Computed values

Q: What does r2SCAN give for strontium mononitride(001) surface (space group C2/m) (film thickness 19.9 Å)?
A: The computed bandgap energy is 0.00 eV.

Task: estimate the r2SCAN result for CuNi6Ta (space group P-6m2).
Answer: unscreened Drude ħω_p 2.56 eV, lowest plasmon energy ħω_pl 14.78 eV, Q_LSP (−ε′/ε″) at 633 nm 0.18, solar absorptance at zero transmittance 37 %, luminous transmittance T_lum for a 10 nm thin film 18 % and spectral width of the hyperbolic regime 0.00 eV

Task: estimate the r2SCAN result for Ba3AuZn (space group P21/m).
Answer: E_hull 21 meV per atom, atomization energy per atom 2.59 eV atom⁻¹, density 5.30 g/cm3 and heat of formation with spin-orbit effects included -0.391 eV atom⁻¹

Task: estimate the r2SCAN result for In2Sc3Zn4 (space group C2/m).
Answer: mean Bader charge on scandium atoms 1.50 e, mean Bader charge on zinc atoms -0.68 e and mean Bader charge on indium atoms -0.89 e

Q: What does r2SCAN+rVV10 with HSE06 band edges give for tetragonal AgAlSe2(110)/orthorhombic Rb2P3(001)?
A: The VBM of AgAlSe2 relative to Rb2P3 is -1.51 eV and the CBM of AgAlSe2 relative to Rb2P3 is -0.55 eV.

Task: estimate the PBEsol result for Cu substituting for Pd (next to 8 Pd and 4 Ta) in TaPd6Te (space group P4/mmm) (1 in 24).
Answer: ΔE_sub 0.47 eV

Q: What does r2SCAN+rVV10 give for HfS3TeV (space group P3m1) (biaxial ε∥ = +3%, (0001) plane)?
A: The lattice strain perpendicular to the (0001) planes is -1.786 %.

Q: What does r2SCAN+rVV10 give for AlS3Y (space group Ama2)?
A: The in-plane effective electron mass m*e,∥ is 0.52 m_e, the n-type DOS effective mass is 1.2 m_e, the 300 K effective density of conduction-band states NC is 3.2e+19 cm⁻³, the E_CB2 − E_CB1 is 0.00 eV, the hole mass is 1.9 m_e and the intralayer hole effective mass is 3.9 m_e.

Task: estimate the r2SCAN result for SrPdPuS3 (space group P21/m).
Answer: Pu-projected spin moment magnitude from a calculation with spin-orbit coupling 4.23 μB and total spin magnetic moment with spin-orbit coupling 4.29 μB per formula unit

Q: What does PBEsol give for thorium(IV) sulfide (space group P4/nmm)?
A: The lowest q = 0 optical phonon frequency ν_opt (minus sign if imaginary) is 44.88 cm^-1.

Q: What does r2SCAN give for manganese silicon nitride(010) surface (space group Pna21) (N termination above MnSi, from the bulk band edges)?
A: The surface electron affinity χ is 2.34 eV.

Task: estimate the r2SCAN result for Na6CdCl8 (space group Fm-3m).
Answer: lattice vibrational free energy at 50 K 27 meV per atom, lattice vibrational free energy at 100 K 22 meV per atom, lattice vibrational free energy at 200 K 1 meV per atom, lattice vibrational free energy at 298 K -31 meV per atom, lattice vibrational free energy at 600 K -173 meV per atom and lattice vibrational free energy at 1000 K -422 meV per atom

Q: What does r2SCAN+rVV10 give for terbium(III) telluride (space group Fddd)?
A: The bulk modulus is 36 GPa.

Task: estimate the r2SCAN+rVV10 with HSE06 band edges result for a face-centered cubic Au(111) contact on palmierite-type Ba3V2O8(0001) (remark: this method failed a lab check: a barrier's change between two metals on one substrate).
Answer: n-type SBH 3.72 eV and p-type SBH 1.62 eV

Task: estimate the r2SCAN result for AlGaN2 (space group Pmc21).
Answer: modulus of elasticity in shear 122 GPa, Young's modulus of elasticity 306 GPa, ν 0.25, density 4.76 g/cm3, inverse volume compressibility 204 GPa and Ranganathan–Ostoja-Starzewski anisotropy index 0.09

Task: estimate the PBEsol result for Ag2Br2HgI2 (space group P1) ((010) biaxial strain, ε∥ = +1.5%, ε⊥ = 0).
Answer: lowest q = 0 optical phonon frequency ν_opt (minus sign if imaginary) 26.41 cm^-1

Q: What does r2SCAN+rVV10 give for face-centered cubic Pt(110) grown on tetragonal ZnCN2(110)?
A: The shortest distance across the interface is 2.09 Å and the interface dipole (ID) is 0.15 eV.

Q: What does r2SCAN give for Al4GePt (space group P4/mmm)?
A: The cell volume per atom is 17.8 Å³/atom.

Q: What does r2SCAN with HSE06 band edges give for H at an interstitial site in LiNbO3-type zinc metatitanate (space group R3c) (at the defect's most favorable μ limit)?
A: The formation energy with the Fermi level at midgap is 0.46 eV.

Q: What does r2SCAN+U give for BiNiO6Ta (space group P42nm) (T/K = 300)?
A: The phonon thermal conductivity is 8.1 W/(m·K), the isotopically pure lattice thermal conductivity is 8.2 W/(m·K), the lattice thermal conductivity κL for 100 nm grains is 5.2 W/(m·K), the thermal diffusivity of the lattice is 3.0 mm²/s, the heat capacity at constant volume (Cv) is 2.69 MJ/(m³ K) and the anharmonic phonon line width in % of frequency (heat-capacity-weighted average) is 1.8.

Q: What does PBEsol give for Sn5GeSi3C (space group Cm) (at 1 GPa)?
A: The lowest q = 0 optical phonon frequency ν_opt (minus sign if imaginary) is 48.38 cm^-1.

Q: What does r2SCAN give for La2CuSn (space group P21/m)?
A: The mean Bader charge on lanthanum atoms is 1.24 e, the mean Bader charge on copper atoms is -0.99 e and the mean Bader charge on tin atoms is -1.48 e.

Q: What does HSE03+SOC give for SrSc3Zn2 (space group P4/mmm)?
A: The computed bandgap energy is 0.00 eV.

Task: estimate the r2SCAN result for wurtzite-stannite Cu2ZnGeS4 (space group Pmn21).
Answer: computed bandgap energy 0.92 eV
When Cu2ZnGeS4 (Pmn21) is measured, the band gap is 2.25 eV (wurtz-stannite, direct).

Task: estimate the HSE06 result for Ba3Mn2S6 (space group I4/mmm) (moments aligned ferromagnetically).
Answer: magnetic moment 0.75 Bohr magnetons per atom

Q: What does r2SCAN give for GeHf2SiTi (space group Cm)?
A: The N(E) within ~0.4 eV of EF is 0.592 states/eV per atom and the enthalpy of mixing ΔH_mix from the C2/m end members Hf2TiSi2 and Hf2TiGe2 is 1.388 meV per atom.

Q: What does HSE06 give for B2Eu2MgO6 (space group C2/m)?
A: The computed Eg (direct) is 2.66 eV.

Task: estimate the r2SCAN+rVV10 result for BaCuSe3Y (space group Cmcm) (T/K = 300).
Answer: median vg of heat-carrying phonons along the κ_max direction 1.7 km/s and median τ of heat-carrying phonons along the κ_max direction 9.8 ps

Task: estimate the r2SCAN result for Fe3Ir (space group Immm).
Answer: plasma energy ħω_p 5.28 eV, root-mean-square Fermi velocity 6.03 ×10⁵ m/s, bulk resistivity × electron mean free path 11.7 ×10⁻¹⁶ Ω m², minimum plasma energy ħω_p 5.01 eV, maximum Drude plasma frequency 5.49 eV and electrical resistivity times electron mean free path (ρ·λ) for transport along the best axis 11.1 ×10⁻¹⁶ Ω m²

Q: What does r2SCAN give for O4ScW (space group C2/m)?
A: The magnetic moment is 0.00 Bohr magnetons per atom.

Task: estimate the r2SCANh result for Al2In4PSb5 (space group P3m1) (biaxial ε∥ = +3%, (0001) plane).
Answer: computed bandgap energy 0.17 eV

Q: What does optPBE-vdW give for CGe2Si4Sn (space group Cm) (biaxial ε∥ = -4.5%, (001) plane) (remark: without LO-TO splitting)?
A: The highest optical phonon frequency at Γ is 738 cm^-1.